Calculated properties

Task: estimate the HSE06 + SOC result for tetragonal BaTaO$_{2}$N (space group P4/mmm).
Answer: intrinsic a-axis thermopower at 900 K -486 uV/K and c-axis Seebeck coefficient α$_{c}$ (undoped, T = 900 K) 158 uV/K

Task: estimate the HSE06 + SOC result for orthorhombic BaSrZnAs$_{2}$ (space group Cmc2$_{1}$).
Answer: intrinsic a-axis thermopower at 600 K -305 uV/K, intrinsic a-axis thermopower at 900 K -275 uV/K, Seebeck tensor component S$_{bb}$ at 900 K without doping 100 uV/K, c-axis Seebeck coefficient α$_{c}$ (undoped, T = 600 K) -381 uV/K and c-axis Seebeck coefficient α$_{c}$ (undoped, T = 900 K) -184 uV/K

Q: What does HSE06 + SOC give for chalcopyrite InAlAs$_{2}$?
A: The S (undoped, 900 K) is -591 uV/K.

Task: estimate the HSE06 + SOC result for monoclinic BeAs$_{2}$ (space group P2$_{1}$/c).
Answer: S (undoped, 900 K) 24 uV/K

Q: What does HSE06 + SOC give for NaInSe2 (space group R-3m)?
A: The S (undoped, 900 K) is -515 uV/K.

Task: estimate the r2SCAN + SOC result for SrLaAsTe (space group R3m) (remark: The undoped crystal's own electrons and holes change the coefficient by 10 μV/K or more up to 10¹⁸ per cm³ at 900 K, and the second set's often at heavier doping and lower temperature too. Those values hang on the gap, and on giving electrons and holes the same relaxation time. r2SCAN usually makes a gap too narrow. HSE06 gives these bands a gap of 1.12 eV).
Answer: S (undoped, 600 K) -249 uV/K and S (undoped, 900 K) -220 uV/K

Task: estimate the r2SCAN + SOC result for tetragonal BaCdAsF (space group P4/nmm).
Answer: S (undoped, 600 K) -464 uV/K and S (undoped, 900 K) -299 uV/K

Task: estimate the r2SCAN + SOC result for monoclinic PdSe$_{2}$O$_{5}$ (space group C2/c) (remark: The undoped crystal's own electrons and holes change the coefficient by 10 μV/K or more up to 10¹⁸ per cm³ at 900 K, and the second set's often at heavier doping and lower temperature too. Those values hang on the gap, and on giving electrons and holes the same relaxation time. r2SCAN usually makes a gap too narrow. HSE06 gives these bands a gap of 2.84 eV).
Answer: intrinsic S(600 K) along the σ$_{max}$ axis 249 uV/K, intrinsic S(900 K) along the σ$_{max}$ axis 134 uV/K, Seebeck coefficient α without doping (second most conductive axis, T = 600 K) -981 uV/K, Seebeck coefficient α without doping (second most conductive axis, T = 900 K) -696 uV/K, thermopower S at 600 K (undoped, direction of third-highest electrical conductivity) -748 uV/K and thermopower S at 900 K (undoped, direction of third-highest electrical conductivity) -622 uV/K

Q: What does HSE06 + SOC give for orthorhombic TlAgSe (space group Pnma)?
A: The S (undoped, 600 K) is -321 uV/K and the S (undoped, 900 K) is -223 uV/K.

Task: estimate the r2SCAN + SOC result for tetragonal Ta$_{2}$Rh$_{2}$InSb (space group I-42d) (remark: The undoped crystal's own electrons and holes change the coefficient by 10 μV/K or more up to 10¹⁹ per cm³ at 900 K, and the second set's often at heavier doping and lower temperature too. Those values hang on the gap, and on giving electrons and holes the same relaxation time. HSE06 gives these bands a gap of 1.21 eV).
Answer: S (undoped, 600 K) -163 uV/K and S (undoped, 900 K) -179 uV/K

Task: estimate the HSE06 + SOC result for erlichmanite (OsS$_{2}$).
Answer: S (undoped, 600 K) -438 uV/K and S (undoped, 900 K) -302 uV/K

Task: estimate the r2SCAN + SOC result for Cu3AsSe4 (space group I-42m) (remark: The undoped crystal's own electrons and holes change the coefficient by 10 μV/K or more up to 10²¹ per cm³ at 300 K, up to 10²¹ at 600 K and up to 10²¹ at 900 K, and the second set's often at heavier doping and lower temperature too. Those values hang on the overlap, and on giving electrons and holes the same relaxation time. r2SCAN can close a real gap. HSE06 gives these bands no gap).
Answer: intrinsic a-axis thermopower at 300 K 15 uV/K, intrinsic a-axis thermopower at 600 K 23 uV/K, intrinsic a-axis thermopower at 900 K 28 uV/K, c-axis Seebeck coefficient α$_{c}$ (undoped, T = 300 K) 40 uV/K, c-axis Seebeck coefficient α$_{c}$ (undoped, T = 600 K) 69 uV/K and c-axis Seebeck coefficient α$_{c}$ (undoped, T = 900 K) 86 uV/K

Task: estimate the r2SCAN + SOC result for monoclinic CoSb$_{2}$ (remark: The undoped crystal's own electrons and holes change the coefficient by 10 μV/K or more up to 10²⁰ per cm³ at 300 K, up to 10²⁰ at 600 K and up to 10²¹ at 900 K, and the second set's often at heavier doping and lower temperature too. Those values, of which some even have their sign reversed, hang on the overlap, and on giving electrons and holes the same relaxation time. HSE06 gives these bands no gap).
Answer: thermopower S at 300 K (undoped, direction of third-highest electrical conductivity) 51 uV/K, thermopower S at 600 K (undoped, direction of third-highest electrical conductivity) 64 uV/K and thermopower S at 900 K (undoped, direction of third-highest electrical conductivity) 61 uV/K

Task: estimate the r2SCAN + SOC result for monoclinic Cu$_{2}$CdSiTeSe$_{3}$ (space group Cm) (remark: The undoped crystal's own electrons and holes change the coefficient by 10 μV/K or more up to 10¹⁸ per cm³ at 600 K and up to 10¹⁹ at 900 K, and the second set's often at heavier doping and lower temperature too. Those values, of which some even have their sign reversed, hang on the gap, and on giving electrons and holes the same relaxation time. r2SCAN usually makes a gap too narrow. HSE06 gives these bands a gap of 1.28 eV).
Answer: intrinsic S(600 K) along the σ$_{max}$ axis -310 uV/K, intrinsic S(900 K) along the σ$_{max}$ axis -217 uV/K, Seebeck coefficient α without doping (second most conductive axis, T = 600 K) -403 uV/K, Seebeck coefficient α without doping (second most conductive axis, T = 900 K) -281 uV/K, thermopower S at 600 K (undoped, direction of third-highest electrical conductivity) -454 uV/K and thermopower S at 900 K (undoped, direction of third-highest electrical conductivity) -297 uV/K

Task: estimate the r2SCAN + SOC result for Cu2SnSeS2 (space group Cmc21) (remark: The undoped crystal's own electrons and holes change the coefficient by 10 μV/K or more up to 10¹⁹ per cm³ at 300 K, up to 10²⁰ at 600 K and up to 10²⁰ at 900 K, and the second set's often at heavier doping and lower temperature too. Those values, of which some even have their sign reversed, hang on the gap, and on giving electrons and holes the same relaxation time. r2SCAN usually makes a gap too narrow. HSE06 gives these bands a gap of 0.60 eV).
Answer: c-axis Seebeck coefficient α$_{c}$ (undoped, T = 300 K) -63 uV/K, c-axis Seebeck coefficient α$_{c}$ (undoped, T = 600 K) -43 uV/K and c-axis Seebeck coefficient α$_{c}$ (undoped, T = 900 K) -17 uV/K

Q: What does r2SCAN + SOC give for monoclinic PtSnSe$_{4}$ (space group P2/m) (remark: The undoped crystal's own electrons and holes change the coefficient by 10 μV/K or more up to 10¹⁸ per cm³ at 600 K and up to 10¹⁹ at 900 K, and the second set's often at heavier doping and lower temperature too. Those values hang on the gap, and on giving electrons and holes the same relaxation time. r2SCAN usually makes a gap too narrow. HSE06 gives these bands a gap of 0.86 eV)?
A: The S (undoped, 300 K) is 99 uV/K, the S (undoped, 600 K) is 15 uV/K and the S (undoped, 900 K) is -16 uV/K.

Q: What does r2SCAN + SOC give for tetragonal Si$_{2}$BP (space group I-42d) (remark: The undoped crystal's own electrons and holes change the coefficient by 10 μV/K or more up to 10¹⁸ per cm³ at 600 K and up to 10¹⁹ at 900 K, and the second set's often at heavier doping and lower temperature too. Those values hang on the gap, and on giving electrons and holes the same relaxation time. r2SCAN usually makes a gap too narrow. HSE06 gives these bands a gap of 0.93 eV)?
A: The intrinsic a-axis thermopower at 300 K is -232 uV/K, the intrinsic a-axis thermopower at 600 K is -109 uV/K, the intrinsic a-axis thermopower at 900 K is -64 uV/K, the c-axis Seebeck coefficient α$_{c}$ (undoped, T = 300 K) is 752 uV/K, the c-axis Seebeck coefficient α$_{c}$ (undoped, T = 600 K) is 384 uV/K and the c-axis Seebeck coefficient α$_{c}$ (undoped, T = 900 K) is 289 uV/K.

Q: What does r2SCAN + SOC give for monoclinic Be$_{2}$Si$_{2}$As$_{3}$P (space group C2)?
A: The Seebeck coefficient α without doping (second most conductive axis, T = 600 K) is -51 uV/K, the Seebeck coefficient α without doping (second most conductive axis, T = 900 K) is 57 uV/K, the thermopower S at 600 K (undoped, direction of third-highest electrical conductivity) is 172 uV/K and the thermopower S at 900 K (undoped, direction of third-highest electrical conductivity) is -41 uV/K.

Task: estimate the HSE06 + SOC result for Cu2CdGeTe3Se (space group Cm).
Answer: thermopower S at 300 K (undoped, direction of third-highest electrical conductivity) -347 uV/K, thermopower S at 600 K (undoped, direction of third-highest electrical conductivity) -216 uV/K and thermopower S at 900 K (undoped, direction of third-highest electrical conductivity) -158 uV/K

Task: estimate the r2SCAN + SOC result for tetragonal SrAu$_{2}$O$_{4}$ (space group I4$_{1}$/a).
Answer: S (undoped, 900 K) -360 uV/K

Task: estimate the r2SCAN + SOC result for orthorhombic Cu$_{2}$CdSiSe$_{2}$S$_{2}$ (space group Fmm2) (remark: The undoped crystal's own electrons and holes change the coefficient by 10 μV/K or more up to 10¹⁸ per cm³ at 900 K, and the second set's often at heavier doping and lower temperature too. Those values hang on the gap, and on giving electrons and holes the same relaxation time. r2SCAN usually makes a gap too narrow. HSE06 gives these bands a gap of 1.86 eV).
Answer: intrinsic a-axis thermopower at 600 K -580 uV/K, intrinsic a-axis thermopower at 900 K -384 uV/K, Seebeck tensor component S$_{bb}$ at 600 K without doping -672 uV/K, Seebeck tensor component S$_{bb}$ at 900 K without doping -434 uV/K, c-axis Seebeck coefficient α$_{c}$ (undoped, T = 600 K) -672 uV/K and c-axis Seebeck coefficient α$_{c}$ (undoped, T = 900 K) -452 uV/K

Task: estimate the HSE06 + SOC result for perovskite LiNiH$_{3}$.
Answer: S (undoped, 300 K) -4 uV/K, S (undoped, 600 K) -3 uV/K and S (undoped, 900 K) -4 uV/K

Q: What does HSE06 + SOC give for tetragonal Ba$_{4}$BiPO (space group I4mm)?
A: The S (undoped, 600 K) is -41 uV/K and the S (undoped, 900 K) is -46 uV/K.

Task: estimate the r2SCAN + SOC result for Sb2S3 (space group C2/m) (remark: The undoped crystal's own electrons and holes change the coefficient by 10 μV/K or more up to 10¹⁸ per cm³ at 900 K, and the second set's often at heavier doping and lower temperature too. Those values hang on the gap, and on giving electrons and holes the same relaxation time. r2SCAN usually makes a gap too narrow. HSE06 gives these bands a gap of 1.69 eV).
Answer: S (undoped, 900 K) -362 uV/K

Q: What does r2SCAN + SOC give for Al2GeTe4 (space group I-4) (remark: The undoped crystal's own electrons and holes change the coefficient by 10 μV/K or more up to 10¹⁸ per cm³ at 600 K and up to 10¹⁹ at 900 K, and the second set's often at heavier doping and lower temperature too. Those values hang on the gap, and on giving electrons and holes the same relaxation time. r2SCAN usually makes a gap too narrow. HSE06 gives these bands a gap of 0.88 eV)?
A: The S (undoped, 300 K) is 137 uV/K, the S (undoped, 600 K) is 86 uV/K and the S (undoped, 900 K) is 54 uV/K.

Task: estimate the r2SCAN + SOC result for monoclinic CdZnTe$_{2}$ (space group Cm).
Answer: S (undoped, 600 K) -734 uV/K and S (undoped, 900 K) -480 uV/K

Q: What does r2SCAN + SOC give for tetragonal Cu$_{2}$MgSnSe$_{4}$ (space group I-4) (remark: The undoped crystal's own electrons and holes change the coefficient by 10 μV/K or more up to 10¹⁸ per cm³ at 300 K, up to 10¹⁹ at 600 K and up to 10²⁰ at 900 K, and the second set's often at heavier doping and lower temperature too. Those values, of which some even have their sign reversed, hang on the gap, and on giving electrons and holes the same relaxation time. r2SCAN usually makes a gap too narrow. HSE06 gives these bands a gap of 0.93 eV)?
A: The S (undoped, 300 K) is -323 uV/K, the S (undoped, 600 K) is -161 uV/K and the S (undoped, 900 K) is -126 uV/K.

Q: What does r2SCAN + SOC give for orthorhombic In$_{4}$Se$_{3}$ (space group Pnnm) (remark: The undoped crystal's own electrons and holes change the coefficient by 10 μV/K or more up to 10¹⁸ per cm³ at 600 K and up to 10¹⁹ at 900 K, and the second set's often at heavier doping and lower temperature too. Those values, of which some even have their sign reversed, hang on the gap, and on giving electrons and holes the same relaxation time. r2SCAN usually makes a gap too narrow. HSE06 gives these bands a gap of 0.59 eV)?
A: The c-axis Seebeck coefficient α$_{c}$ (undoped, T = 300 K) is -577 uV/K, the c-axis Seebeck coefficient α$_{c}$ (undoped, T = 600 K) is -311 uV/K and the c-axis Seebeck coefficient α$_{c}$ (undoped, T = 900 K) is -238 uV/K.

Task: estimate the r2SCAN + SOC result for orthorhombic SrIrIn$_{4}$ (space group Pmma) (remark: The undoped crystal's own electrons and holes change the coefficient by 10 μV/K or more up to 10²¹ per cm³ at 300 K, up to 10²¹ at 600 K and up to 10²¹ at 900 K, and the second set's often at heavier doping and lower temperature too. Those values hang on the overlap, and on giving electrons and holes the same relaxation time. HSE06 gives these bands no gap).
Answer: intrinsic a-axis thermopower at 300 K 6 uV/K, intrinsic a-axis thermopower at 600 K 17 uV/K, intrinsic a-axis thermopower at 900 K 23 uV/K, Seebeck tensor component S$_{bb}$ at 300 K without doping -1 uV/K, Seebeck tensor component S$_{bb}$ at 600 K without doping 0 uV/K and Seebeck tensor component S$_{bb}$ at 900 K without doping 1 uV/K

Q: What does HSE06 + SOC give for tetragonal YScN$_{2}$ (space group P4/mmm)?
A: The intrinsic a-axis thermopower at 600 K is -312 uV/K, the intrinsic a-axis thermopower at 900 K is -211 uV/K, the c-axis Seebeck coefficient α$_{c}$ (undoped, T = 600 K) is -294 uV/K and the c-axis Seebeck coefficient α$_{c}$ (undoped, T = 900 K) is -201 uV/K.

Task: estimate the r2SCAN + SOC result for orthorhombic K$_{4}$P$_{3}$ (space group Cmcm) (remark: The undoped crystal's own electrons and holes change the coefficient by 10 μV/K or more up to 10²¹ per cm³ at 300 K, up to 10²¹ at 600 K and up to 10²¹ at 900 K, and the second set's often at heavier doping and lower temperature too. Those values, of which some even have their sign reversed, hang on the overlap, and on giving electrons and holes the same relaxation time. r2SCAN can close a real gap. HSE06 gives these bands no gap).
Answer: S (undoped, 900 K) 3 uV/K

Task: estimate the HSE06 + SOC result for tetragonal Cu$_{2}$BeGeTe$_{4}$ (space group I-4).
Answer: intrinsic a-axis thermopower at 300 K -147 uV/K, intrinsic a-axis thermopower at 600 K -93 uV/K, intrinsic a-axis thermopower at 900 K -47 uV/K, c-axis Seebeck coefficient α$_{c}$ (undoped, T = 300 K) -148 uV/K, c-axis Seebeck coefficient α$_{c}$ (undoped, T = 600 K) -49 uV/K and c-axis Seebeck coefficient α$_{c}$ (undoped, T = 900 K) 6 uV/K